Computed values

PBEsol+SOC run on tetragonal SnCo2Rh [P4/mmm] (remark: another spin order may be lower) finished: net moment per formula unit = 3.03 μB
r2SCAN meta-GGA run on trigonal Mn2CaAs2 [P-3m1] (remark: not the ground state) finished: net moment per formula unit = 9.84 μB
r2SCAN meta-GGA run on hexagonal NiSc6Te2 [P-62m] (remark: the magnetic order is undecided) finished: net moment per formula unit = 0.68 μB
PBE+U run on rhombohedral V3Li2SbO8 [R-3m] finished: net moment per formula unit = 0.00 μB